Co2Ni [I4/mmm, No. 139], (100) slab, film thickness 4.9 Å / PBEsol+DMFT / Sommerfeld constant 140.31 mJ/(mol K²)
Nb2W4Mo3 [P-3m1, No. 164] / r2SCAN / E_above_hull 41 meV per atom / cohesive energy (E_coh) 6.89 eV atom⁻¹ / N(EF) 0.43 per eV per atom / band value of the electronic specific heat coefficient 9.09 mJ/(mol K²) / mass per unit volume 13.77 g cm⁻³ / ΔHf (incl. SOC) -0.037 eV atom⁻¹
Sc2Cr4Cu3C3 [C2/c] / r2SCAN / E_above_hull 65 meV per atom / cohesive energy (E_coh) 4.90 eV atom⁻¹ / N(EF) 0.44 per eV per atom / band value of the electronic specific heat coefficient 12.4 mJ/(mol K²) / mass per unit volume 6.07 g cm⁻³
dipotassium cyanurate (K2C3O3N3H) [Cmcm, No. 63] / r2SCAN / CV,m at 50 K 48 J/(mol K) / CV,m at 100 K 92 J/(mol K) / CV,m at 200 K 133 J/(mol K) / CV,m at 298 K 164 J/(mol K) / CV,m at 600 K 228 J/(mol K) / CV,m at 1000 K 264 J/(mol K)
CaRhIrP2 [C2/m] / r2SCAN / E_above_hull 87 meV per atom / cohesive energy (E_coh) 5.26 eV atom⁻¹ / N(EF) 0.39 per eV per atom / band value of the electronic specific heat coefficient 4.55 mJ/(mol K²) / mass per unit volume 7.45 g cm⁻³ / ΔHf (incl. SOC) -0.965 eV atom⁻¹
ordered Mg0.5Hg0.5Te [I-42d, No. 122] / first-order quasi-harmonic phonons in HSE06 (with r2SCAN's k-mesh correction) / HSE06 direction-averaged linear CTE at 300 K 6.8 ×10⁻⁶ K⁻¹ / linear expansion coefficient α averaged over 300–1000 K with the HSE06 hybrid functional 7.2 ×10⁻⁶ K⁻¹ / mode-averaged Gruneisen parameter ⟨γ⟩ from HSE06 at T = 300 K 0.67 / isochoric temperature derivative of pressure at 300 K from the HSE06 hybrid functional 0.77 MPa/K / HSE06 bulk modulus (Reuss average) at 300 K 37.6 GPa / constant-pressure heat capacity Cp at 300 K (HSE06) 48.2 J/(mol K)
TaAl [P63/mmc, No. 194] / r2SCAN / lowest zone-center optical phonon frequency (negative if imaginary) 79.67 cm-1 / linear CTE α_avg (300 K) 6.439 ×10⁻⁶ K⁻¹ / CTE perpendicular to c at 300 K 6.974 ×10⁻⁶ K⁻¹ / linear thermal expansion coefficient parallel to the c axis at 300 K 5.369 ×10⁻⁶ K⁻¹ / overall Grueneisen parameter (T = 300 K) 1.431 / heat capacity at 300 K under constant pressure 46.62 J/(mol K); vs expt.: TaAl (phase not stated): linear thermal expansion coefficient = 11.43 10⁻⁶/K
Mg16RhAl12 [R3m, No. 160] / r2SCAN / E_above_hull 44 meV per atom / cohesive energy (E_coh) 2.68 eV atom⁻¹ / N(EF) 0.35 per eV per atom / band value of the electronic specific heat coefficient 23.5 mJ/(mol K²) / mass per unit volume 2.43 g cm⁻³
InGaAlN3 [Cm] / r2SCAN / lowest zone-center optical phonon frequency (negative if imaginary) 139.6 cm-1 / linear CTE α_avg (300 K) 3.399 ×10⁻⁶ K⁻¹ / overall Grueneisen parameter (T = 300 K) 0.781 / heat capacity at 300 K under constant pressure 104.52 J/(mol K) / entropy S at T = 298.15 K 97.38 J/(mol K)
BaCuAs [P63/mmc] / r2SCAN+rVV10 / phonon entropy Sph(50 K) 16.5 J/(mol K) / phonon entropy Sph(100 K) 48.6 J/(mol K) / phonon entropy Sph(200 K) 93.9 J/(mol K) / phonon entropy Sph(298 K) 122.4 J/(mol K) / phonon entropy Sph(600 K) 173.7 J/(mol K) / phonon entropy Sph(1000 K) 211.8 J/(mol K)
CaAg2F8 [I422, No. 97] / r2SCAN / phonon entropy Sph(50 K) 32 J/(mol K) / phonon entropy Sph(100 K) 92 J/(mol K) / phonon entropy Sph(200 K) 206 J/(mol K) / phonon entropy Sph(298 K) 292 J/(mol K) / phonon entropy Sph(600 K) 466 J/(mol K) / phonon entropy Sph(1000 K) 602 J/(mol K)
Ti2FeNiIr2In2 [P-4m2, No. 115] / r2SCAN / E_above_hull 106 meV per atom / cohesive energy (E_coh) 5.16 eV atom⁻¹ / N(EF) 0.49 per eV per atom / band value of the electronic specific heat coefficient 9.36 mJ/(mol K²) / mass per unit volume 11.3 g cm⁻³ / ΔHf (incl. SOC) -0.441 eV atom⁻¹
Ta2MoRh [Fm-3m] / r2SCAN / E_above_hull 57 meV per atom / cohesive energy (E_coh) 7.08 eV atom⁻¹ / N(EF) 0.81 per eV per atom / band value of the electronic specific heat coefficient 7.64 mJ/(mol K²) / mass per unit volume 14.37 g cm⁻³ / ΔHf (incl. SOC) -0.343 eV atom⁻¹
FeAl6 [Cmcm, No. 63] / r2SCAN / CV,m at 50 K 18.2 J/(mol K) / CV,m at 100 K 69.3 J/(mol K) / CV,m at 200 K 130.2 J/(mol K) / CV,m at 298 K 151.9 J/(mol K) / CV,m at 600 K 168.7 J/(mol K) / CV,m at 1000 K 172.2 J/(mol K)
Fe3Rh4 [I4/mmm, No. 139] / r2SCAN / E_above_hull 101 meV per atom / cohesive energy (E_coh) 5.21 eV atom⁻¹ / N(EF) 0.52 per eV per atom / band value of the electronic specific heat coefficient 8.61 mJ/(mol K²) / mass per unit volume 10.19 g cm⁻³
amorphous SiO2–B2O3–Al2O3 (75 mol% SiO2, 13.8 mol% B2O3, 11.2 mol% Al2O3) / r2SCAN+rVV10 (remark: a learned potential made the glass; the cells have voids) / vibrational entropy at 300 K 1.70 k_B per atom / zero-point vibrational energy 107 meV per atom